Simulation summary

[r²SCAN] triclinic Gd2B4O9 (100) (P-1), top layer a half layer of B, then O: surface relaxation Δz of the outer B atoms (relative to the slab center, outward positive) = -0.57 Å
[r²SCAN] monoclinic RuY2Ge2 (C2/m): NN Ru–Ge separation = 2.44 Å, NN Y–Ge separation = 2.92 Å
[PBEsol] Cd5STe4 (R3m), +0.8% uniaxial strain along [1-100] (remark: without LO-TO splitting): highest-frequency Γ mode without LO–TO splitting = 265 cm⁻¹
[PBE+D3] triclinic Ta2Tl4S11 (P-1) (remark: D3 may have made this false): E_f = -0.6 eV atom⁻¹
[r²SCAN] Co4ZnGe2 (R-3m): ⟨V_Bader⟩(Co) = 12.0 Å^3, ⟨V_Bader⟩(Zn) = 9.9 Å^3, ⟨V_Bader⟩(Ge) = 13.7 Å^3
[PBEsol] LiCo2SbSe4 (I-42m), -0.5% biaxial strain in the (001) plane: near-Fermi-level density of states (DOS, window half-width ≈ 0.2 eV) = 0.827 states/eV per atom, ΔE vs. the undeformed cell = 0.114 meV/atom, average in-plane stress (tensile positive) = -0.189 GPa
[PBEsol] monoclinic IrAlLi2O4 (P2/m): atomic volume = 9 Å^3/atom
[rVV10] LaFBr2 (P63/mmc), +1.5% uniaxial strain along [11-20], other dimensions held: softest optical mode frequency at q = 0 (negative if unstable) = 19.87 cm⁻¹
[Hartree-Fock] tetragonal CdNaAgSiS4 (I-4): softest optical mode frequency at q = 0 (negative if unstable) = 51.62 cm⁻¹
[phonons at Γ and the response to a field (r²SCAN+rVV10)] orthorhombic BaB2Se6 (Cmce), temperature: 300, bands: hse06, carriers: holes, doping: 19: relative permittivity εr (static, AMSET input) = 13.1, ħω_po = 9 meV
[r²SCANh] triclinic In7PdY8O24 (P-1): net spin moment = 0.0 Bohr magnetons per atom
[r²SCAN] Pd5Bi6 (Immm): density of states at the Fermi level with spin-orbit coupling = 0.43 per eV per atom